r²SCAN run on ordered AuGaSe0.5S1.5 (#5) finished: frequency of the strongest Raman-active phonon = 212 1/cm, area fraction of the most intense Raman line in per cent = 24, Raman scattering efficiency of the most intense mode = 2600 ×10⁻⁹ per cm per sr, total Raman efficiency S_tot = 11000 ×10⁻⁹ per cm per sr, mean ε_∞ = 7.57
r2SCAN+D3(BJ)-ATM run on TeZn (#216) finished: total (electronic + ionic) dielectric constant = 10.3; vs observed: static permittivity 10
G0W0@HSE06 with spin-orbit coupling run on ordered Ge0.5Si0.5Se (#11), start: HSE06 finished: energy margin of the topological classification (G0W0) = 0.69 eV, signed inversion gap at the G0W0 level (negative when bands are inverted) = 0.69 eV
r²SCAN run on FK2O3P (#62) finished: elastic tensor component C11 = 57.1 GPa, elastic tensor component C12 = 16.4 GPa, elastic tensor component C13 = 19.6 GPa, elastic tensor component C22 = 57.9 GPa, elastic tensor component C23 = 21.5 GPa, elastic tensor component C33 = 62.1 GPa
r²SCAN run on Cu9Mg2Sm (#194) finished: enthalpy of formation = -0.17 eV atom⁻¹
r²SCAN run on Co2CuHf3 (#123) finished: d ln M/d ln V = 1.71, bulk modulus −V(∂P/∂V) = 144 GPa
HSE06 run on C3Ti4 (#160), on the lattice of Mo4C3 finished: D(E) averaged from about 0.2 eV below to about 0.2 eV above E_F = 0.432 states/eV per atom
r²SCAN run on Co2Hf3Zn3 (#189) finished: enthalpy of formation = -0.27 eV atom⁻¹
HSE12s run on NaMg2AlSe4 (I-42m), on the lattice of NaMg2AlS4 finished: calculated minimum vertical band gap = 4.002 eV
r²SCAN run on Sr2HgGe (Fm-3m), (110) surface, 10.9 Å film finished: E_surf = 0.61 J/m^2
r²SCAN run on AgAu4Ge (#38) finished: 4d-projected electron count per Ag site in the occupied bands = 9.9, occupied Ag 4d band center relative to the Fermi level = -4.59 eV, 5d-projected electron count per Au site in the occupied bands = 9.7, occupied Au 5d band center relative to the Fermi level = -4.43 eV, 4s-projected electron count per Ge site in the occupied bands = 1.8, occupied Ge 4s band center relative to the Fermi level = -7.85 eV
r²SCAN run on Ba2PtSn2 (C2/m) finished: V/N = 32.4 Å³/atom
r2SCAN+rVV10 run on As2Sn2Sr (#166), (01-15) slab, outermost layer SnAs, subsurface Sr finished: work function Φ = 3.37 eV
r²SCAN run on BCo2 (#140), at 2.5 GPa finished: magnetic moment per atom = 0.88 μB per atom; vs observed: BCo2 (Al2Cu type, I4/mcm) at ambient pressure: saturation moment per atom 0.507 μB (bulk magnetic measurements)
r²SCAN run on FeV4 (#12) finished: Curie–Weiss temperature = -341 K
r2SCAN+U run on Cs2SrPu2O7 (Aem2) finished: Sr NQCC (absolute value) = 38.2 MHz, frequency of the uppermost Sr NQR line = 6.33 MHz
Eliashberg theory (on r2SCAN's linear response, with PBEsol's spin-orbit correction) run on Ga2La4Sn5 (#10) finished: Sommerfeld constant from r2SCAN with any spin-orbit coupling correction included = 10.71 mJ/(mol K²), anisotropic Eliashberg Tc with the r2SCAN functional (incl. SOC correction, if any) = 0.1 K, λ_ep = 0.38, isotropic Eliashberg T_c = 0.0 K, λ⟨ω²⟩ (r2SCAN, with any SOC correction) = 42 meV², α²F-weighted log-average phonon energy from r2SCAN, including any correction for SOC = 7.8 meV
HSE12s run on Al5Fe2Ti (#139), (100) slab, 7.8 Å film finished: D(E) averaged from about 0.2 eV below to about 0.2 eV above E_F = 0.311 states/eV per atom, spin polarization near the Fermi level = -14.25 %, maximum local spin moment = 3.026 μ_B
HISS run on CaO2, thin (001)-oriented layer, about 14 Å thick, with Sr for the outermost Ca finished: calculated bandgap = 4.03 eV
r2SCAN+rVV10 run on AgGeMg2Se4 (#121) finished: electric field gradient V_zz at Ge = -0.81 ×10²¹ V/m², electric field gradient asymmetry η at the germanium nucleus = 0.00, Ge NQCC (absolute value) = 3.82 MHz, frequency of the uppermost Ge NQR line = 0.637 MHz, electric field gradient V_zz at Se = 20.7 ×10²¹ V/m², electric field gradient asymmetry η at the selenium nucleus = 0.05
r²SCAN run on La2Ag2In3 (C2/m) finished: interband contribution to ε_2 at 0.5 eV = 66, interband contribution to ε_2 at 0.75 eV = 49, interband contribution to ε_2 at 1 eV = 37, interband contribution to ε_2 at 1.25 eV = 31, interband contribution to ε_2 at 1.5 eV = 24, interband contribution to ε_2 at 2 eV = 20
r2SCAN+rVV10 run on monolayer phosphorene on Al(111) finished: rigid work of separation = 0.691 J/m^2, interlayer distance = 2.697 Å, WF of the contact = 4.086 eV
HSE06 run on CsH5O12P3Re (#2) finished: ion-clamped dielectric constant = 2.50, refractive index = 1.58, birefringence magnitude = 0.038, R (below E_g) = 0.051, electronic polarisability = 22.3 Å³ per formula unit
r²SCAN run on ordered InAs0.25P0.75 (#38) finished: clamped-ion permittivity ε_∞ computed with the r2SCAN functional = 10.42